Calculated properties

At the r²SCAN + SOC level, C11H12ClNO4 [P-1] shows a spin splitting ΔEVB of 0.00 meV, a spin-splitting parameter α of the valence band of 0.00 eV Å, a conduction-band spin splitting of 0.00 meV and a conduction-band spin-splitting coefficient α of 0.00 eV Å. According to r²SCAN, PtAsS [P213] has a mean Pt Bader volume of 18.7 Å³, a mean As Bader volume of 16.5 Å³ and a mean S Bader volume of 18.4 Å³. According to r²SCAN, AlGaNi6 [P4/mmm] (remark: metallic, and in good metals electrons carry most of the heat) has a K/μ of 2.11, a longitudinal sound velocity of 6.26 km/s, a transverse sound velocity of 3.38 km/s, a Debye-averaged speed of sound of 3.77 km/s, a ΘD of 504 K and a theoretical minimum κL of 1.5 W/m-K. According to r²SCAN+D3(BJ), In2GaAsBi2 [Imm2] has a calculated band gap of 0.00 eV. According to r²SCAN, Pt2Pd3Mg [P21/m] has a L* of 85, a CIELAB a* of 1, a color parameter b* of 4 and a chroma in the CIE L*a*b* colour space of 4. According to rVV10, ZrTiPtSe6 [P3m1] has a lowest zone-centre optic mode frequency (negative when imaginary) of 23.35 cm⁻¹. According to r²SCAN, CaScMg2 [P4/mmm] has a calculated band gap of 0.00 eV. At the HSE level, Cd2Hg2MgS5 [Imm2] (on the lattice of MgHg2Zn2S5) shows an average distance from each atom to its closest neighbor of 2.444 angstrom and a mean Cd-site bond distance (CN = 4) of 2.469 angstrom.